r2SCAN gives Ca<sub>3</sub>IrSi<sub>3</sub> (Cmcm) (remark: metallic, and in good metals electrons carry most of the heat) a bulk modulus divided by modulus of rigidity of 1.57, a longitudinal elastic wave velocity (v<sub>l</sub>) of 5.69 km s⁻¹, a transverse acoustic velocity of 3.34 km s⁻¹, a mean acoustic wave velocity of 3.70 km s⁻¹, a T<sub>D</sub> of 401 K and an amorphous limit of the lattice thermal conductivity of 0.91 W/m-K.
r2SCAN predicts that SrRh<sub>2</sub>Ga<sub>3</sub> (Cmcm) (remark: metallic, and in good metals electrons carry most of the heat) has a bulk modulus divided by modulus of rigidity of 2.26, a longitudinal elastic wave velocity (v<sub>l</sub>) of 4.66 km s⁻¹, a transverse acoustic velocity of 2.46 km s⁻¹, a mean acoustic wave velocity of 2.75 km s⁻¹, a T<sub>D</sub> of 309 K and an amorphous limit of the lattice thermal conductivity of 0.76 W/m-K.
r2SCAN predicts that V<sub>12</sub>Fe<sub>3</sub>Ni (Pmmm) (remark: metallic, and in good metals electrons carry most of the heat) has a bulk modulus divided by modulus of rigidity of 1.80, a longitudinal elastic wave velocity (v<sub>l</sub>) of 6.64 km s⁻¹, a transverse acoustic velocity of 3.75 km s⁻¹, a mean acoustic wave velocity of 4.17 km s⁻¹, a T<sub>D</sub> of 535 K and an amorphous limit of the lattice thermal conductivity of 1.5 W/m-K.
r2SCAN predicts that Sc<sub>4</sub>C<sub>2</sub>P (Cmcm) (remark: metallic, and in good metals electrons carry most of the heat) has a bulk modulus divided by modulus of rigidity of 1.49, a longitudinal elastic wave velocity (v<sub>l</sub>) of 8.20 km s⁻¹, a transverse acoustic velocity of 4.88 km s⁻¹, a mean acoustic wave velocity of 5.41 km s⁻¹, a T<sub>D</sub> of 643 K and an amorphous limit of the lattice thermal conductivity of 1.6 W/m-K.
r2SCAN predicts that Ba2InTaO6 (Fm-3m) has a bulk modulus divided by modulus of rigidity of 1.79, a longitudinal elastic wave velocity (v<sub>l</sub>) of 6.01 km s⁻¹, a transverse acoustic velocity of 3.40 km s⁻¹, a mean acoustic wave velocity of 3.78 km s⁻¹, a T<sub>D</sub> of 463 K and an amorphous limit of the lattice thermal conductivity of 1.2 W/m-K.
r2SCAN+rVV10 gives C8H8O6Zn (C2/c) a bulk modulus divided by modulus of rigidity of 2.99, a longitudinal elastic wave velocity (v<sub>l</sub>) of 4.46 km s⁻¹, a transverse acoustic velocity of 2.15 km s⁻¹, a mean acoustic wave velocity of 2.41 km s⁻¹, a T<sub>D</sub> of 343 K and an amorphous limit of the lattice thermal conductivity of 1.1 W/m-K.
r2SCAN predicts that LaPt<sub>2</sub>O<sub>4</sub> (I4<sub>1</sub>/a) (remark: metallic, and in good metals electrons carry most of the heat) has a bulk modulus divided by modulus of rigidity of 4.04, a longitudinal elastic wave velocity (v<sub>l</sub>) of 4.47 km s⁻¹, a transverse acoustic velocity of 1.93 km s⁻¹, a mean acoustic wave velocity of 2.18 km s⁻¹, a T<sub>D</sub> of 275 K and an amorphous limit of the lattice thermal conductivity of 0.83 W/m-K.
r2SCAN predicts that HfTiRh<sub>4</sub>Zn<sub>2</sub> (P4/mmm) (remark: metallic, and in good metals electrons carry most of the heat) has a bulk modulus divided by modulus of rigidity of 2.31, a longitudinal elastic wave velocity (v<sub>l</sub>) of 5.43 km s⁻¹, a transverse acoustic velocity of 2.85 km s⁻¹, a mean acoustic wave velocity of 3.18 km s⁻¹, a T<sub>D</sub> of 389 K and an amorphous limit of the lattice thermal conductivity of 1.0 W/m-K.
r2SCAN predicts that CrZn<sub>5</sub> (Cmmm) (remark: metallic, and in good metals electrons carry most of the heat) has a bulk modulus divided by modulus of rigidity of 2.14, a longitudinal elastic wave velocity (v<sub>l</sub>) of 4.53 km s⁻¹, a transverse acoustic velocity of 2.43 km s⁻¹, a mean acoustic wave velocity of 2.71 km s⁻¹, a T<sub>D</sub> of 334 K and an amorphous limit of the lattice thermal conductivity of 0.89 W/m-K.
r2SCAN predicts that TiVPtZn (F-43m) (remark: metallic, and in good metals electrons carry most of the heat) has a bulk modulus divided by modulus of rigidity of 1.88, a longitudinal elastic wave velocity (v<sub>l</sub>) of 5.40 km s⁻¹, a transverse acoustic velocity of 3.01 km s⁻¹, a mean acoustic wave velocity of 3.36 km s⁻¹, a T<sub>D</sub> of 408 K and an amorphous limit of the lattice thermal conductivity of 1.1 W/m-K.
r2SCAN gives YMg<sub>4</sub>Pt (Pmma) (remark: metallic, and in good metals electrons carry most of the heat) a bulk modulus divided by modulus of rigidity of 1.83, a longitudinal elastic wave velocity (v<sub>l</sub>) of 4.56 km s⁻¹, a transverse acoustic velocity of 2.56 km s⁻¹, a mean acoustic wave velocity of 2.85 km s⁻¹, a T<sub>D</sub> of 302 K and an amorphous limit of the lattice thermal conductivity of 0.68 W/m-K.
r2SCAN gives Mg<sub>2</sub>MoGa<sub>3</sub> (Cmcm) (remark: metallic, and in good metals electrons carry most of the heat) a bulk modulus divided by modulus of rigidity of 1.67, a longitudinal elastic wave velocity (v<sub>l</sub>) of 5.57 km s⁻¹, a transverse acoustic velocity of 3.21 km s⁻¹, a mean acoustic wave velocity of 3.57 km s⁻¹, a T<sub>D</sub> of 409 K and an amorphous limit of the lattice thermal conductivity of 0.99 W/m-K.
r2SCAN predicts that PdGeSbO<sub>6</sub> (C2/c) has a bulk modulus divided by modulus of rigidity of 2.13, a longitudinal elastic wave velocity (v<sub>l</sub>) of 6.51 km s⁻¹, a transverse acoustic velocity of 3.50 km s⁻¹, a mean acoustic wave velocity of 3.91 km s⁻¹, a T<sub>D</sub> of 525 K and an amorphous limit of the lattice thermal conductivity of 1.5 W/m-K.
r2SCAN predicts that LaPtIn<sub>5</sub> (P4/mmm) (remark: metallic, and in good metals electrons carry most of the heat) has a bulk modulus divided by modulus of rigidity of 2.04, a longitudinal elastic wave velocity (v<sub>l</sub>) of 3.66 km s⁻¹, a transverse acoustic velocity of 1.99 km s⁻¹, a mean acoustic wave velocity of 2.22 km s⁻¹, a T<sub>D</sub> of 228 K and an amorphous limit of the lattice thermal conductivity of 0.50 W/m-K.
r2SCAN gives LuB<sub>2</sub>C (Pbam) (remark: metallic, and in good metals electrons carry most of the heat) a bulk modulus divided by modulus of rigidity of 1.21, a longitudinal elastic wave velocity (v<sub>l</sub>) of 6.90 km s⁻¹, a transverse acoustic velocity of 4.32 km s⁻¹, a mean acoustic wave velocity of 4.76 km s⁻¹, a T<sub>D</sub> of 656 K and an amorphous limit of the lattice thermal conductivity of 1.9 W/m-K.
r2SCAN predicts that Sc<sub>4</sub>Ni<sub>2</sub>Cu (R-3m) (remark: metallic, and in good metals electrons carry most of the heat) has a bulk modulus divided by modulus of rigidity of 3.12, a longitudinal elastic wave velocity (v<sub>l</sub>) of 5.13 km s⁻¹, a transverse acoustic velocity of 2.43 km s⁻¹, a mean acoustic wave velocity of 2.74 km s⁻¹, a T<sub>D</sub> of 312 K and an amorphous limit of the lattice thermal conductivity of 0.82 W/m-K.
r2SCAN gives Sc<sub>3</sub>MgPd<sub>4</sub> (R-3m) (remark: metallic, and in good metals electrons carry most of the heat) a bulk modulus divided by modulus of rigidity of 3.07, a longitudinal elastic wave velocity (v<sub>l</sub>) of 4.86 km s⁻¹, a transverse acoustic velocity of 2.31 km s⁻¹, a mean acoustic wave velocity of 2.60 km s⁻¹, a T<sub>D</sub> of 299 K and an amorphous limit of the lattice thermal conductivity of 0.79 W/m-K.
r2SCAN predicts that MgIr4Zn2Ge (P4/mmm) (remark: metallic, and in good metals electrons carry most of the heat) has a bulk modulus divided by modulus of rigidity of 2.07, a longitudinal elastic wave velocity (v<sub>l</sub>) of 4.89 km s⁻¹, a transverse acoustic velocity of 2.65 km s⁻¹, a mean acoustic wave velocity of 2.96 km s⁻¹, a T<sub>D</sub> of 367 K and an amorphous limit of the lattice thermal conductivity of 0.98 W/m-K.
r2SCAN predicts that ScAl<sub>3</sub>N<sub>4</sub> (Cm) has a bulk modulus divided by modulus of rigidity of 2.08, a longitudinal elastic wave velocity (v<sub>l</sub>) of 9.60 km s⁻¹, a transverse acoustic velocity of 5.20 km s⁻¹, a mean acoustic wave velocity of 5.80 km s⁻¹, a T<sub>D</sub> of 769 K and an amorphous limit of the lattice thermal conductivity of 2.2 W/m-K.
r2SCAN gives Li2B2Se5 (C2/c) a bulk modulus divided by modulus of rigidity of 1.43, a longitudinal elastic wave velocity (v<sub>l</sub>) of 4.56 km s⁻¹, a transverse acoustic velocity of 2.74 km s⁻¹, a mean acoustic wave velocity of 3.03 km s⁻¹, a T<sub>D</sub> of 341 K and an amorphous limit of the lattice thermal conductivity of 0.80 W/m-K.
r2SCAN gives CaMg<sub>2</sub>Au<sub>4</sub>Al (R-3m) (remark: metallic, and in good metals electrons carry most of the heat) a bulk modulus divided by modulus of rigidity of 2.52, a longitudinal elastic wave velocity (v<sub>l</sub>) of 3.27 km s⁻¹, a transverse acoustic velocity of 1.66 km s⁻¹, a mean acoustic wave velocity of 1.87 km s⁻¹, a T<sub>D</sub> of 207 K and an amorphous limit of the lattice thermal conductivity of 0.51 W/m-K.
r2SCAN gives CeCuSe<sub>2</sub> (P2<sub>1</sub>/c) a bulk modulus divided by modulus of rigidity of 1.88, a longitudinal elastic wave velocity (v<sub>l</sub>) of 4.07 km s⁻¹, a transverse acoustic velocity of 2.27 km s⁻¹, a mean acoustic wave velocity of 2.53 km s⁻¹, a T<sub>D</sub> of 265 K and an amorphous limit of the lattice thermal conductivity of 0.59 W/m-K.
r2SCAN gives NiCu<sub>2</sub>Zn<sub>6</sub> (P-3m1) (remark: metallic, and in good metals electrons carry most of the heat) a bulk modulus divided by modulus of rigidity of 2.98, a longitudinal elastic wave velocity (v<sub>l</sub>) of 4.65 km s⁻¹, a transverse acoustic velocity of 2.24 km s⁻¹, a mean acoustic wave velocity of 2.51 km s⁻¹, a T<sub>D</sub> of 320 K and an amorphous limit of the lattice thermal conductivity of 0.93 W/m-K.
r2SCAN+rVV10 predicts that GeP<sub>2</sub>S<sub>6</sub> (R3) has a bulk modulus divided by modulus of rigidity of 1.48, a longitudinal elastic wave velocity (v<sub>l</sub>) of 4.34 km s⁻¹, a transverse acoustic velocity of 2.59 km s⁻¹, a mean acoustic wave velocity of 2.86 km s⁻¹, a T<sub>D</sub> of 308 K and an amorphous limit of the lattice thermal conductivity of 0.69 W/m-K.